Simulation summary

According to r2SCAN+U, monoclinic sodium manganese dioxide has a main component V$_{zz}$ of the EFG tensor at Na of -1.09 ×10²¹ V/m², an EFG asymmetry parameter η at the Na site of 0.62, a magnitude of the Na quadrupole coupling constant of 2.75 MHz, a frequency of the uppermost Na NQR line of 1.46 MHz, a main component V$_{zz}$ of the EFG tensor at Mn of -2.75 ×10²¹ V/m² and an EFG asymmetry parameter η at the Mn site of 0.65.
According to r2SCAN+rVV10, Cs2Pu2HfSe6 [C2/m] has a main component V$_{zz}$ of the EFG tensor at Cs of -11.4 ×10²¹ V/m², an EFG asymmetry parameter η at the Cs site of 0.15, a magnitude of the Cs quadrupole coupling constant of 0.942 MHz, a frequency of the uppermost Cs NQR line of 0.201 MHz, a main component V$_{zz}$ of the EFG tensor at Hf of 1.69 ×10²¹ V/m² and an EFG asymmetry parameter η at the Hf site of 0.25.